Simulation summary

We ran rVV10 on NbReSeTe3 (P3m1) and found that its lowest zone-centre optic mode frequency (negative when imaginary) is 22.48 cm⁻¹.
We ran r2SCAN+rVV10 on SrLa2AlN (P4/mmm) and found that its (ρλ)_max (worst transport axis) is 34.2 ×10⁻¹⁶ Ω m².
We ran r2SCAN+rVV10 with HSE06 band edges on a Se-site vacancy in silicon diselenide (I4/mcm) and found that its zero-phonon energy for hole capture at a centre of charge -1 is 2.33 eV, its Franck–Condon shift for hole capture at charge -1 is 0.43 eV, its mean phonon energy Eph for capture of a hole by the -1 charge state is 26 meV, its lower-bound estimate of the Huang–Rhys parameter S for hole trapping in charge state -1 is 16.7, its classical activation barrier to radiationless hole capture at a centre of charge -1 is 2.11 eV and its PL peak position for radiative hole capture by the -1 charge state is 1.90 eV.
When Zr5CAs3 (P6_3/mcm) is calculated with r²SCAN, the real part of the relative permittivity at 633 nm is 0.16 and the imaginary part of the dielectric constant at a wavelength of 633 nm is 22.
We ran PET-OMat-S (machine-learned potential) on lithium indium telluride (P-3m1) (-1.5% uniaxial strain along [11-20]) and found that its lowest zone-centre optic mode frequency (negative when imaginary) is 74.04 cm⁻¹.
When YAgAl3 (I4mm) is calculated with r²SCAN, the average Bader volume per Y atom is 17.1 Å^3, the average Bader volume per Ag atom is 31.3 Å^3 and the average Bader volume per Al atom is 16.5 Å^3.
When Y2ScRhAl3Si2 (Amm2) is calculated with r²SCAN, the DOS at EF is 0.28 per eV per atom.
When ordered Cd0.5Zn0.5Se (P3m1) is calculated with SevenNet-0 (machine-learned potential), the mean atomic volume is 26.7 Å³ per atom.